Computed values

Formula; Symmetry; Method; Result
epsilon-tantalum nitride; P-62m; r2SCAN+rVV10; net spin moment 0.00 μ_B/atom
YZrCu2Al2 intermetallic; P-6m2; r2SCAN; "mass density 5.433 g cm⁻³; ⟨dNN⟩ 2.657 Å; a-axis lattice constant 4.302 Å; c-axis lattice parameter 6.888 Å; average nearest-neighbor distance at the 3-coordinate Al site 2.487 Å"
hafnium zirconium nitride Hf5ZrN5; C2/m; r2SCAN; E_f -1.75 eV atom⁻¹
KW7N12; P-31m; r2SCAN; net spin moment 0.00 μ_B/atom